La₄Zr₃O₁₂ in R3̄, rhombohedral by DFT (PBE) => cell volume (hexagonal axes, 57 atoms) 800.9 Å³